Q: What does DFT-r2SCAN give for CrMnPt2 (space group Pmmm)?
A: The Cr-site Vzz is 1.32 ×10²¹ V/m², the EFG asymmetry parameter η at the Cr site is 0.15, the magnitude of the Cr quadrupole coupling constant is 4.79 MHz, the maximum chromium nuclear quadrupole resonance (NQR) frequency is 2.40 MHz and the Mn-site Vzz is -1.62 ×10²¹ V/m².

Task: estimate the LDA+U result for BaCoSe2O8 (space group R-3, No. 148) (↑↑↓ spin order).
Answer: magnetic moment 0.08 μ_B/atom

Q: What does r2SCAN+rVV10 give for MgSc2TaS6 (space group Imma, No. 74)?
A: The calculated density is 3.82 g/cm3, the energy above the lowest-energy combination of other phases is 41 meV atom⁻¹ and the cohesive energy is 5.48 eV atom⁻¹.

Task: estimate the DFT-r2SCAN result for Ba2Pt3O8 (space group C2/m, No. 12).
Answer: C44 38.0 GPa, C55 44.9 GPa, C66 13.7 GPa, C15 -1.9 GPa, C25 -4.5 GPa and C35 -6.2 GPa

Q: What does DFT-HSE06 give for brannerite-type copper metavanadate (space group C2/m, No. 12)?
A: The calculated minimum direct band gap is 3.33 eV.

Q: What does DFT-r2SCAN give for Mg3Cu2Zn7 (space group R-3m, No. 166)?
A: The 3d-projected local density of states at the Fermi level per eV per copper atom is 0.047 and the 3d-projected local density of states at the Fermi level per eV per zinc atom is 0.005.

Task: estimate the DFT-r2SCAN result for AgGa7Al3 (space group P3m1, No. 156).
Answer: imaginary dielectric function ε2 (interband only) at 0.5 eV 285, imaginary dielectric function ε2 (interband only) at 0.75 eV 152, imaginary dielectric function ε2 (interband only) at 1 eV 91, imaginary dielectric function ε2 (interband only) at 1.25 eV 70, imaginary dielectric function ε2 (interband only) at 1.5 eV 53 and imaginary dielectric function ε2 (interband only) at 2 eV 31

Task: estimate the DFT-r2SCAN result for a (10-17)-oriented CaHf(BO3)2 surface (space group R-3, No. 148).
Answer: E_surf 0.93 J m⁻²

Task: estimate the r2SCAN+rVV10 result for YAlSe3 (space group Pm, No. 6).
Answer: K/μ 1.91, speed of longitudinal sound waves 3.27 km/s, speed of sound (transverse waves) 1.82 km/s, average speed of sound 2.02 km/s, characteristic Debye temperature Θ 192 K and minimum lattice thermal conductivity 0.39 W/mK

Task: estimate the DFT-r2SCAN result for LaPdAu11 (space group C2/m, No. 12).
Answer: unscreened plasma frequency 4.17 eV, root-mean-square Fermi velocity 6.77 ×10⁵ m/s, interconnect figure of merit ρλ 20.6 ×10⁻¹⁶ Ω m², lowest Drude plasma frequency 3.33 eV, Drude plasma energy (maximum over directions) 4.62 eV and resistivity–mean free path product along the best axis 17.4 ×10⁻¹⁶ Ω m²

Q: What does DFT-r2SCAN give for La3Ga5ZrO14 (space group P321)?
A: The CBM effective mass is 0.48 m_0.

Task: estimate the DFT-r2SCAN result for ZrNbSi (space group P4/nmm, No. 129).
Answer: bulk modulus K 158 GPa

Q: What does WC give for AgInSeTe (space group R3m, No. 160) ((0001) in-plane biaxial strain of -2.4%)?
A: The N(E) within ~0.2 eV of EF is 0.303 states/eV per atom.

Q: What does vdW-DF-cx give for LiZrIrSn (space group F-43m)?
A: The volume is 16.8 Å³ per atom.

Q: What does r2SCAN + spin-orbit coupling give for electron transport in Li4GeO4 (lithium orthogermanate) (space group Cmcm, No. 63)?
A: The peak thermoelectric power factor per relaxation time at 300 K is 3.1 ×10¹⁰ W/(m K² s), the peak thermoelectric power factor per relaxation time at 600 K is 8.7 ×10¹⁰ W/(m K² s) and the peak thermoelectric power factor per relaxation time at 900 K is 16 ×10¹⁰ W/(m K² s).

Q: What does DFT-r2SCAN give for Ti5O (space group C2/c)?
A: The absorption cross section per particle volume (C_abs/V) for a small sphere immersed in water, 400 to 700 nm is 13 μm²/μm³ and the absorption cross section per particle volume (C_abs/V) for a small sphere immersed in water, 700 to 1350 nm is 4.1 μm²/μm³.

Task: estimate the DFT-r2SCAN result for Zr2Ru5GaB2 (space group P4/mbm, No. 127).
Answer: formation energy from the elements -0.68 eV atom⁻¹

Q: What does r2SCAN+rVV10 give for Cu(111) on top of Hf-terminated SrHfO3(101) (remark: this method failed a lab check: a work of adhesion's change between two substrates)?
A: The work of interfacial separation per unit area is 1.23 J m⁻², the min(W_sep, 2γ_metal) is 1.23 J m⁻² and the wetting angle θ is 110 degrees.

Task: estimate the DFT-r2SCAN result for Bi in dilute solid solution in Fe7C3 (space group Pnma, No. 62) (remark: it replaces Fe; with a chemical potential of 0.0 eV for the replaced atom).
Answer: heat of solution with respect to the pure elemental solute 4.90 eV

Task: estimate the DFT-r2SCAN result for Mg2V2O7 (space group C2/c) (at 300 K).
Answer: ω at 50% κph accumulation (100 nm grains) 107 cm-1 and ω at 90% κph accumulation (100 nm grains) 329 cm-1

Task: estimate the r2SCAN+rVV10 result for Fr3H2Br (space group P-3m1, No. 164).
Answer: energy above the convex hull 30 meV atom⁻¹, calculated density 5.44 g/cm3 and formation energy with SOC -0.788 eV atom⁻¹

Task: estimate the DFT-r2SCAN result for Rb3CeF7 (space group Cm).
Answer: energy above the convex hull 6 meV atom⁻¹, cohesive energy 4.62 eV atom⁻¹ and calculated density 3.75 g/cm3

Q: What does r2SCAN with HSE06 band edges give for Ni2Ga3/AlGaN2(000-1) (remark: this method failed its lab check)?
A: The φBn is 1.84 eV and the φBp is 2.34 eV.

Task: estimate the DFT-PBEsol result for MgTaIr2 (space group P4/mmm, No. 123) (remark: without LO-TO splitting).
Answer: highest optical phonon frequency at Γ 311 cm-1

Task: estimate the r2SCAN+rVV10 result for Rb2BeSiSe4 (space group Fddd, No. 70).
Answer: energy above the convex hull 12 meV atom⁻¹, cohesive energy 3.73 eV atom⁻¹ and calculated density 3.77 g/cm3

Q: What does DFT (LDA) give for Nb3VSe10 (space group Pm)?
A: The N(E) within ~0.4 eV of EF is 0.256 states/eV per atom.

Q: What does DFT-r2SCAN give for ScTi3Sb2 (space group I4mm, No. 107)?
A: The bulk modulus K is 92 GPa.

Q: What does HSE06+D3 give for TlCd3O(OH)4F3 (space group P21, No. 4)?
A: The magnetic moment is 0.00 μ_B/atom.

Q: What does DFT-r2SCAN give for VMnCo2 (space group Fm-3m)?
A: The volume is 11.9 Å³ per atom.

Q: What does DFT-PBEsol give for NaO (sodium peroxide) (space group P63/mmc, No. 194) (at 4.5 GPa)?
A: The static dielectric constant κ is 6.0.

Q: What does DFT-r2SCAN give for a (111)-oriented Sc4GeAs2Se surface (space group P2/m, No. 10) (Sc4GeAs2Se-terminated, with Sc4GeAs2Se beneath)?
A: The vacuum work function is 4.16 eV.

Q: What does DFT-r2SCAN give for SrOs2F11 (space group I4/mcm)?
A: The effective valence band density of states (300 K) is 3e+20 cm⁻³, the ΔE to next VB (same spin) is 0.00 eV and the energy spacing ΔE between the α- and β-spin valence-band tops is 1.06 eV.